Simulation summary

compound  symmetry  case  functional  maximum phonon energy [meV]
NiSbSe  P213, #198  -  r²SCAN  27
Mg2Pt5B  I4mm, #107  -  r²SCAN  86
rock-salt CaO  Fm-3m  holes  PBEsol on HSE06 bands+SOC  71
orthorhombic SrNbO3  -  -  r²SCAN  91
KCu4Se3  P4/mmm  -  r²SCAN  26
VW2Mo  F-43m, #216  -  r²SCAN  37
Nb5AlP2  I4/mcm, #140  -  r²SCAN  52
Ga7AlAs8  F-43m, #216  CB electrons  PBEsol on HSE06 bands  45